Computed values

potassium barium copper sulfide (K3BaCu7S6) in C2/m, No. 12
functional: HSE06 with spin–orbit coupling
undoped conductivity over relaxation time (600 K): 0.00016 ×10¹⁸ per Ω m s
undoped conductivity over relaxation time (900 K): 0.010 ×10¹⁸ per Ω m s

ZnGaAlTe3Se in P1, No. 1
functional: r2SCAN with spin–orbit coupling
undoped conductivity over relaxation time (900 K): 0.00042 ×10¹⁸ per Ω m s

silver indium aluminum selenide (Ag2InAlSe4) in I-4, No. 82
functional: HSE06 with spin–orbit coupling
undoped conductivity over relaxation time (900 K): 0.00037 ×10¹⁸ per Ω m s

silver magnesium gallium telluride (AgMg2GaTe4) in I-42m, No. 121
functional: r2SCAN with spin–orbit coupling
undoped conductivity over relaxation time (900 K): 0.00034 ×10¹⁸ per Ω m s

Sr4(CN2)N2 in Pnma, No. 62
functional: r2SCAN with spin–orbit coupling
remark: The undoped crystal's own electrons and holes change the coefficient by 10 μV/K or more up to 10¹⁸ per cm³ at 900 K, and the second set's often at heavier doping and lower temperature too. Those values hang on the gap, and on giving electrons and holes the same relaxation time. r2SCAN usually makes a gap too narrow; The holes are so heavy that they may hop rather than move in bands, which the calculation assumes
undoped conductivity over relaxation time (a, 900 K): 0.00088 ×10¹⁸ per Ω m s
undoped conductivity over relaxation time (b, 900 K): 0.0013 ×10¹⁸ per Ω m s
undoped conductivity over relaxation time (c, 900 K): 0.00085 ×10¹⁸ per Ω m s

BiTeSe in C2/m, No. 12
functional: r2SCAN with spin–orbit coupling
remark: The undoped crystal's own electrons and holes change the coefficient by 10 μV/K or more up to 10¹⁹ per cm³ at 300 K, up to 10²⁰ at 600 K and up to 10²⁰ at 900 K, and the second set's often at heavier doping and lower temperature too. Those values, of which some even have their sign reversed, hang on the gap, and on giving electrons and holes the same relaxation time. r2SCAN usually makes a gap too narrow. HSE06 gives these bands a gap of 0.04 eV
undoped conductivity over relaxation time (300 K): 0.42 ×10¹⁸ per Ω m s
undoped conductivity over relaxation time (600 K): 2.9 ×10¹⁸ per Ω m s
undoped conductivity over relaxation time (900 K): 8.2 ×10¹⁸ per Ω m s

Nb-Ru-Sn compound Nb2Ru3Sn2 in R3m, No. 160
functional: HSE06 with spin–orbit coupling
undoped conductivity over relaxation time (600 K): 0.011 ×10¹⁸ per Ω m s
undoped conductivity over relaxation time (900 K): 0.18 ×10¹⁸ per Ω m s

ordered Ga0.2Al0.8Sb in Imm2, No. 44
functional: HSE06 with spin–orbit coupling
undoped conductivity over relaxation time (a, 900 K): 0.0023 ×10¹⁸ per Ω m s
undoped conductivity over relaxation time (b, 900 K): 0.0016 ×10¹⁸ per Ω m s
undoped conductivity over relaxation time (c, 900 K): 0.0018 ×10¹⁸ per Ω m s

Zn2SnSiAs4 in I-42m
functional: r2SCAN with spin–orbit coupling
remark: The undoped crystal's own electrons and holes change the coefficient by 10 μV/K or more up to 10¹⁹ per cm³ at 600 K and up to 10¹⁹ at 900 K, and the second set's often at heavier doping and lower temperature too. Those values, of which some even have their sign reversed, hang on the gap, and on giving electrons and holes the same relaxation time. r2SCAN usually makes a gap too narrow. HSE06 gives these bands a gap of 0.69 eV
undoped conductivity over relaxation time (a, 300 K): 0.0038 ×10¹⁸ per Ω m s
undoped conductivity over relaxation time (a, 600 K): 0.24 ×10¹⁸ per Ω m s
undoped conductivity over relaxation time (a, 900 K): 1.3 ×10¹⁸ per Ω m s
undoped conductivity over relaxation time (c, 300 K): 0.0023 ×10¹⁸ per Ω m s
undoped conductivity over relaxation time (c, 600 K): 0.15 ×10¹⁸ per Ω m s
undoped conductivity over relaxation time (c, 900 K): 0.79 ×10¹⁸ per Ω m s

TiGeO4 in P21/c
functional: r2SCAN with spin–orbit coupling
undoped conductivity over relaxation time (best conducting, 900 K): 4.4e-05 ×10¹⁸ per Ω m s
undoped conductivity over relaxation time (second, 900 K): 2.7e-05 ×10¹⁸ per Ω m s
undoped conductivity over relaxation time (third, 900 K): 2.7e-05 ×10¹⁸ per Ω m s

CdZn4O5 in I-4m2
functional: r2SCAN with spin–orbit coupling
remark: The undoped crystal's own electrons and holes change the coefficient by 10 μV/K or more up to 10¹⁸ per cm³ at 600 K and up to 10¹⁹ at 900 K, and the second set's often at heavier doping and lower temperature too. Those values, of which some even have their sign reversed, hang on the gap, and on giving electrons and holes the same relaxation time. r2SCAN usually makes a gap too narrow. HSE06 gives these bands a gap of 1.88 eV
undoped conductivity over relaxation time (a, 600 K): 0.0084 ×10¹⁸ per Ω m s
undoped conductivity over relaxation time (a, 900 K): 0.15 ×10¹⁸ per Ω m s
undoped conductivity over relaxation time (c, 600 K): 0.0083 ×10¹⁸ per Ω m s
undoped conductivity over relaxation time (c, 900 K): 0.14 ×10¹⁸ per Ω m s

mercury sulfide (HgS) in P6_3/m, No. 176
functional: r2SCAN with spin–orbit coupling
remark: The undoped crystal's own electrons and holes change the coefficient by 10 μV/K or more up to 10¹⁸ per cm³ at 300 K, up to 10¹⁹ at 600 K and up to 10²⁰ at 900 K, and the second set's often at heavier doping and lower temperature too. Those values, of which some even have their sign reversed, hang on the gap, and on giving electrons and holes the same relaxation time. r2SCAN usually makes a gap too narrow. HSE06 gives these bands a gap of 0.67 eV
undoped conductivity over relaxation time (300 K): 0.21 ×10¹⁸ per Ω m s
undoped conductivity over relaxation time (600 K): 1.1 ×10¹⁸ per Ω m s
undoped conductivity over relaxation time (900 K): 2.3 ×10¹⁸ per Ω m s

magnesium mercury cadmium telluride (MgHg2Cd2Te5) in I-4m2, No. 119
functional: r2SCAN with spin–orbit coupling
remark: The undoped crystal's own electrons and holes change the coefficient by 10 μV/K or more up to 10¹⁸ per cm³ at 600 K and up to 10¹⁹ at 900 K, and the second set's often at heavier doping and lower temperature too. Those values, of which some even have their sign reversed, hang on the gap, and on giving electrons and holes the same relaxation time. r2SCAN usually makes a gap too narrow. HSE06 gives these bands a gap of 0.77 eV
undoped conductivity over relaxation time (a, 300 K): 0.00014 ×10¹⁸ per Ω m s
undoped conductivity over relaxation time (a, 600 K): 0.036 ×10¹⁸ per Ω m s
undoped conductivity over relaxation time (a, 900 K): 0.27 ×10¹⁸ per Ω m s
undoped conductivity over relaxation time (c, 300 K): 0.00012 ×10¹⁸ per Ω m s
undoped conductivity over relaxation time (c, 600 K): 0.028 ×10¹⁸ per Ω m s
undoped conductivity over relaxation time (c, 900 K): 0.21 ×10¹⁸ per Ω m s

La3BiO4Se3 in Amm2, No. 38
functional: r2SCAN with spin–orbit coupling
undoped conductivity over relaxation time (900 K): 0.00086 ×10¹⁸ per Ω m s

hafnium titanium platinum antimonide (HfTi2Pt4Sb4) in I-42m, No. 121
functional: r2SCAN with spin–orbit coupling
remark: The undoped crystal's own electrons and holes change the coefficient by 10 μV/K or more up to 10¹⁹ per cm³ at 900 K, and the second set's often at heavier doping and lower temperature too. Those values hang on the gap, and on giving electrons and holes the same relaxation time. HSE06 gives these bands a gap of 1.36 eV
undoped conductivity over relaxation time (600 K): 0.0011 ×10¹⁸ per Ω m s
undoped conductivity over relaxation time (900 K): 0.040 ×10¹⁸ per Ω m s

lithium barium cadmium germanide (Li2BaCd2Ge2) in R-3m, No. 166
functional: r2SCAN with spin–orbit coupling
remark: The undoped crystal's own electrons and holes change the coefficient by 10 μV/K or more up to 10²¹ per cm³ at 300 K, up to 10²¹ at 600 K and up to 10²¹ at 900 K, and the second set's often at heavier doping and lower temperature too. Those values, of which some even have their sign reversed, hang on the overlap, and on giving electrons and holes the same relaxation time. r2SCAN can close a real gap. HSE06 gives these bands no gap
undoped conductivity over relaxation time (a, 300 K): 170 ×10¹⁸ per Ω m s
undoped conductivity over relaxation time (a, 600 K): 170 ×10¹⁸ per Ω m s
undoped conductivity over relaxation time (a, 900 K): 170 ×10¹⁸ per Ω m s
undoped conductivity over relaxation time (c, 300 K): 91 ×10¹⁸ per Ω m s
undoped conductivity over relaxation time (c, 600 K): 91 ×10¹⁸ per Ω m s
undoped conductivity over relaxation time (c, 900 K): 92 ×10¹⁸ per Ω m s

Ba-Ca-Mg-Bi compound BaCaMgBi2 in Cmc2_1, No. 36
functional: HSE06 with spin–orbit coupling
undoped conductivity over relaxation time (a, 300 K): 0.11 ×10¹⁸ per Ω m s
undoped conductivity over relaxation time (a, 600 K): 0.92 ×10¹⁸ per Ω m s
undoped conductivity over relaxation time (a, 900 K): 2.5 ×10¹⁸ per Ω m s
undoped conductivity over relaxation time (b, 600 K): 0.36 ×10¹⁸ per Ω m s
undoped conductivity over relaxation time (b, 900 K): 0.92 ×10¹⁸ per Ω m s

PdSO3 in P2_1/m, No. 11
functional: r2SCAN with spin–orbit coupling
remark: The undoped crystal's own electrons and holes change the coefficient by 10 μV/K or more up to 10¹⁹ per cm³ at 900 K, and the second set's often at heavier doping and lower temperature too. Those values hang on the gap, and on giving electrons and holes the same relaxation time. r2SCAN usually makes a gap too narrow. HSE06 gives these bands a gap of 2.38 eV
undoped conductivity over relaxation time (best conducting, 600 K): 0.00082 ×10¹⁸ per Ω m s
undoped conductivity over relaxation time (best conducting, 900 K): 0.045 ×10¹⁸ per Ω m s
undoped conductivity over relaxation time (second, 600 K): 0.00067 ×10¹⁸ per Ω m s
undoped conductivity over relaxation time (second, 900 K): 0.040 ×10¹⁸ per Ω m s
undoped conductivity over relaxation time (third, 600 K): 4.5e-05 ×10¹⁸ per Ω m s
undoped conductivity over relaxation time (third, 900 K): 0.0020 ×10¹⁸ per Ω m s

Ag2CuAsS4 in I-4
functional: r2SCAN with spin–orbit coupling
remark: The undoped crystal's own electrons and holes change the coefficient by 10 μV/K or more up to 10¹⁸ per cm³ at 600 K and up to 10¹⁹ at 900 K, and the second set's often at heavier doping and lower temperature too. Those values, of which some even have their sign reversed, hang on the gap, and on giving electrons and holes the same relaxation time. r2SCAN usually makes a gap too narrow. HSE06 gives these bands a gap of 1.34 eV
undoped conductivity over relaxation time (300 K): 3.9e-05 ×10¹⁸ per Ω m s
undoped conductivity over relaxation time (600 K): 0.028 ×10¹⁸ per Ω m s
undoped conductivity over relaxation time (900 K): 0.29 ×10¹⁸ per Ω m s

CoAsS in P2_13, No. 198
functional: r2SCAN with spin–orbit coupling
remark: The undoped crystal's own electrons and holes change the coefficient by 10 μV/K or more up to 10¹⁸ per cm³ at 900 K, and the second set's often at heavier doping and lower temperature too. Those values hang on the gap, and on giving electrons and holes the same relaxation time. r2SCAN usually makes a gap too narrow. HSE06 gives these bands a gap of 1.72 eV
undoped conductivity over relaxation time (600 K): 0.00063 ×10¹⁸ per Ω m s
undoped conductivity over relaxation time (900 K): 0.036 ×10¹⁸ per Ω m s

RhV3O9 in C2/c
functional: r2SCAN with spin–orbit coupling
remark: The undoped crystal's own electrons and holes change the coefficient by 10 μV/K or more up to 10¹⁹ per cm³ at 900 K, and the second set's often at heavier doping and lower temperature too. Those values, of which some even have their sign reversed, hang on the gap, and on giving electrons and holes the same relaxation time. r2SCAN usually makes a gap too narrow. HSE06 gives these bands a gap of 2.19 eV
undoped conductivity over relaxation time (best conducting, 600 K): 0.0012 ×10¹⁸ per Ω m s
undoped conductivity over relaxation time (best conducting, 900 K): 0.041 ×10¹⁸ per Ω m s
undoped conductivity over relaxation time (second, 600 K): 0.00070 ×10¹⁸ per Ω m s
undoped conductivity over relaxation time (second, 900 K): 0.023 ×10¹⁸ per Ω m s
undoped conductivity over relaxation time (third, 600 K): 0.00066 ×10¹⁸ per Ω m s
undoped conductivity over relaxation time (third, 900 K): 0.023 ×10¹⁸ per Ω m s

Tb2O2Te in I4/mmm, No. 139
functional: HSE06
undoped conductivity over relaxation time (a, 900 K): 0.00063 ×10¹⁸ per Ω m s
undoped conductivity over relaxation time (c, 900 K): 2.1e-05 ×10¹⁸ per Ω m s

ordered GeSe0.75S0.25 in Pmn2_1, No. 31
functional: r2SCAN with spin–orbit coupling
remark: The undoped crystal's own electrons and holes change the coefficient by 10 μV/K or more up to 10¹⁸ per cm³ at 900 K, and the second set's often at heavier doping and lower temperature too. Those values hang on the gap, and on giving electrons and holes the same relaxation time. r2SCAN usually makes a gap too narrow. HSE06 gives these bands a gap of 1.11 eV
undoped conductivity over relaxation time (600 K): 0.0016 ×10¹⁸ per Ω m s
undoped conductivity over relaxation time (900 K): 0.063 ×10¹⁸ per Ω m s

BiInTe3 in P21/m
functional: r2SCAN with spin–orbit coupling
remark: The undoped crystal's own electrons and holes change the coefficient by 10 μV/K or more up to 10¹⁹ per cm³ at 300 K, up to 10²⁰ at 600 K and up to 10²⁰ at 900 K, and the second set's often at heavier doping and lower temperature too. Those values, of which some even have their sign reversed, hang on the gap, and on giving electrons and holes the same relaxation time. r2SCAN usually makes a gap too narrow. HSE06 gives these bands a gap of 0.24 eV
undoped conductivity over relaxation time (best conducting, 300 K): 0.36 ×10¹⁸ per Ω m s
undoped conductivity over relaxation time (best conducting, 600 K): 3.0 ×10¹⁸ per Ω m s
undoped conductivity over relaxation time (best conducting, 900 K): 7.1 ×10¹⁸ per Ω m s
undoped conductivity over relaxation time (second, 300 K): 0.28 ×10¹⁸ per Ω m s
undoped conductivity over relaxation time (second, 600 K): 2.3 ×10¹⁸ per Ω m s
undoped conductivity over relaxation time (second, 900 K): 5.0 ×10¹⁸ per Ω m s